## BaRu₂Sb₂ (I4/mmm)
r2SCAN meta-GGA results
volumetric mass density: 7.86 g cm⁻³
E_coh: 4.47 eV atom⁻¹
DOS at the Fermi level: 0.321 per eV per atom

## Sr2Zn3AlSi4 (P-4m2)
r2SCAN meta-GGA results
average volume per atom: 19 Å³/atom

## CaLaAlO₄ (I4mm)
r2SCAN meta-GGA results
remark: signs depend on the cell's orientation
linear electro-optic coefficient r33: -2.53 pm/V
linear electro-optic coefficient r51: 0.96 pm/V
linear electro-optic coefficient r13: 0.07 pm/V

## Na₂AuCoO₄ (010) surface (Amm2), film 7.2 angstroms in thickness
HISS results
remark: not the ground state
largest local magnetic moment (spin contribution): 1.784 μB

## ScTi₃Cu₂ (P4mm)
r2SCAN meta-GGA results
3d orbital population per Sc atom (occupied states): 2.0
mean energy of the filled scandium 3d states measured from the Fermi level: -1.25 eV
3d orbital population per Ti atom (occupied states): 3.0
mean energy of the filled titanium 3d states measured from the Fermi level: -1.31 eV
3d orbital population per Cu atom (occupied states): 9.7
mean energy of the filled copper 3d states measured from the Fermi level: -3.45 eV

## Ta₃WMo₈ (Immm)
r2SCAN meta-GGA results
shear elastic modulus: 117 GPa
Young's modulus: 305 GPa
Poisson's ratio: 0.31
volumetric mass density: 12.8 g cm⁻³
bulk modulus −V(∂P/∂V): 262 GPa
universal anisotropic index: 0.20

## Nb₂Ga₃ (Fdd2)
r2SCAN meta-GGA results
Fermi-level DOS projected onto Nb 4d orbitals (per eV per Nb atom): 0.91
Fermi-level DOS projected onto Ga 4s orbitals (per eV per Ga atom): 0.014
Fermi-level DOS projected onto Ga 4p orbitals (per eV per Ga atom): 0.12

## TiO₂(100) [P4₂/mnm]/MnO₂(100) [P4₂/mnm] interface
r²SCAN+rVV10 with HSE06 band edges results
VBO (TiO₂ relative to MnO₂): 0.00902 eV
CBO (TiO₂ relative to MnO₂): 1.61 eV

## CsGa₃S₅ (P2₁/c)
r²SCAN+rVV10 results
average net Bader charge per Cs atom: 0.84 e
average net Bader charge per Ga atom: 1.31 e
average net Bader charge per S atom: -0.96 e

## MgIr (C2/m)
r2SCAN meta-GGA results
average volume per atom: 15 Å³/atom

## L12 YPd₃
r2SCAN meta-GGA results
shear elastic modulus: 58 GPa
Young's modulus: 154 GPa

## NbPt₄Pd₂, (110)-oriented film, thickness t ≈ 11 Å (ordered-cell indices), Au substitution at the outermost Pd sites
DFT-LDA results
DOS within ~0.2 eV of EF: 0.675 states/eV per atom

## InSbO₄ (P2₁/c)
r²SCAN + SOC results
intrinsic electrical conductivity divided by the relaxation time at 900 K: 0.00019 ×10¹⁸ per Ω m s

## Ca3AgO4 (Cmmm)
r2SCAN meta-GGA results
4d orbital population per Ag atom (occupied states): 9.5
occupied Ag 4d band center relative to the valence band maximum: -3.19 eV
2p orbital population per O atom (occupied states): 5.3
occupied O 2p band center relative to the valence band maximum: -2.08 eV

## Rh6In2C (P4/mmm)
r2SCAN meta-GGA results
11 component of the elastic stiffness tensor in Voigt notation: 339 GPa
12 component of the elastic stiffness tensor in Voigt notation: 135 GPa
13 component of the elastic stiffness tensor in Voigt notation: 187 GPa
33 component of the elastic stiffness tensor in Voigt notation: 257 GPa
44 component of the elastic stiffness tensor in Voigt notation: 108 GPa
66 component of the elastic stiffness tensor in Voigt notation: 78.1 GPa

## Li₂CeNpSe₄ (P2/m)
r2SCAN meta-GGA results
Ce magnetic moment: 1.04 μB
Np magnetic moment: 3.71 μB